Calculated properties

Task: estimate the r²SCAN result for Sr2PdSn2O8 (C2/m) (at 600 K).
Answer: frequency below which heat is carried in 100 nm grains (50%) 70 cm-1 and frequency below which heat is carried in 100 nm grains (90%) 187 cm-1

Task: estimate the r²SCAN result for La2Pd4BiAs3 (P-4m2).
Answer: unscreened plasma energy of free electrons 3.34 eV, least unscreened plasma energy over polarisations 2.51 eV, lowest plasmon 12.95 eV, sunlight absorbed by an opaque piece 47 %, daylight through a 10 nm film 30 % and width of hyperbolic range 0.00 eV

Q: What does r²SCAN give for InGa4Sn2 (C2/c)?
A: The states at the Fermi level per eV per atom of its element (In 5s) is 0.092, the states at the Fermi level per eV per atom of its element (In 5p) is 0.22, the states at the Fermi level per eV per atom of its element (Ga 4s) is 0.031, the states at the Fermi level per eV per atom of its element (Ga 4p) is 0.22, the states at the Fermi level per eV per atom of its element (Sn 5s) is 0.037 and the states at the Fermi level per eV per atom of its element (Sn 5p) is 0.26.

Q: What does r²SCAN give for Pd6InSb2 (P-62m)?
A: The interband ε2 (0.5 eV) is 38, the interband ε2 (0.75 eV) is 50, the interband ε2 (1 eV) is 53, the interband ε2 (1.25 eV) is 49, the interband ε2 (1.5 eV) is 30 and the interband ε2 (2 eV) is 18.

Task: estimate the r2SCAN+rVV10 result for Cs3Sn2I9 (P-3m1).
Answer: states at the Fermi level per eV per atom of its element (Sn 5s) 0.12, states at the Fermi level per eV per atom of its element (Sn 5p) 0.026 and states at the Fermi level per eV per atom of its element (I 5p) 0.058

Q: What does r²SCAN give for YbBi2O4I (P4/mmm) (at 600 K)?
A: The median speed (heat carriers along the best direction) is 1.7 km/s and the median lifetime (heat carriers along the best direction) is 4.2 ps.

Task: estimate the r²SCAN result for the (11-21) face of Y3AgAu2In3 (P-62m) (terminated by 2 Au, with 2 Y beneath and, on the other side, AgIn-terminated, with Y beneath).
Answer: mean surface energy 1.07 J/m² and mean tensile surface stress averaged over directions 1.2 N/m

Task: estimate the r²SCAN result for PrAuAl (Pnma).
Answer: plasma frequency 3.07 eV, rms Fermi velocity 3.24 ×10⁵ m/s, resistivity times mean free path 18.3 ×10⁻¹⁶ Ω m², lowest plasma frequency 2.62 eV, highest plasma frequency 3.55 eV and resistivity times mean free path along best axis 13.6 ×10⁻¹⁶ Ω m²

Task: estimate the r2SCAN+rVV10 result for Ba2NiIr (R3m).
Answer: states at Fermi level with spin-orbit coupling 0.45 per eV per atom

Q: What does r2SCAN+rVV10 give for Rb3AcBi2S6 (C2/m)?
A: The nearest neighbours (Bi–S) is 2.86 Å, the nearest neighbours (Ac–S) is 2.98 Å and the nearest neighbours (Rb–S) is 3.27 Å.

Task: estimate the r²SCAN result for Rb2Bi(ClO4)5 (P-1).
Answer: elastic constant (C24) 0.0 GPa, elastic constant (C25) -0.2 GPa, elastic constant (C26) 1.6 GPa, elastic constant (C34) -0.1 GPa, elastic constant (C35) -1.6 GPa and elastic constant (C36) 3.7 GPa

Task: estimate the r²SCAN result for CdZn2Sb3 (P21/c) (temperature: 300).
Answer: lattice thermal conductivity in its best direction at 300 K by the Boltzmann equation in r2SCAN 1.90 W/(m K), mean lattice thermal conductivity with one isotope of each element at 300 K by the Boltzmann equation in r2SCAN 1.61 W/(m K), share of the heat-carrying phonons' scattering that is by four-phonon collisions at 300 K by the Boltzmann equation in r2SCAN 11.8 %, free path beyond which half of the heat is carried at 300 K by the Boltzmann equation in r2SCAN 136.2 nm, lattice thermal conductivity along a at 300 K by the Boltzmann equation in r2SCAN 1.84 W/(m K) and lattice thermal conductivity along b at 300 K by the Boltzmann equation in r2SCAN 1.27 W/(m K)